Simulation summary

compound & symmetry & theory & remark & net magnetisation per formula unit [μB] \\
\hline
CaCe2Br6 & C2/m & r2SCAN+rVV10 & - & 4.00 \\
NaGaSe$_2$ & I$\bar{4}$2d & r2SCAN+rVV10 & - & 0.00 \\
Pb4ZnCuO6 & C2/m & AM05 & doubtful: the run may have ended in a false, metastable or unconverged electronic or spin state & 0.00 \\
CoNiB & Fmmm & vdW-DF & other calculations of this phase find no net moment & 0.57 \\
Cs$_2$CaTe$_2$ & Ibam & DFT (r2SCAN) & - & 0.00 \\
SmPtIn & P$\bar{6}$2m & DFT-PBE & 4f moments left out & 0.00 \\
LuInF$_6$ & R$\bar{3}$ & DFT (r2SCAN) & - & 0.00 \\
ZnNiAs2O7 & P21/c & r2SCAN+U & - & 0.00 \\